4H-ZnS (space group P6₃mc) was studied in MACE-MPA-0+D3(BJ) (machine-learned potential), where its unit cell volume (Z = 4) equals 156.0 Å³.